Computed values

formula  space group  functional  cell volume V (hexagonal axes) [Å³]  number of atoms in the cell  volume per atom [Å³]
rhombohedral Ta9C2N7  R-3m, No. 166  DFT (r2SCAN)  585.4  54  10.84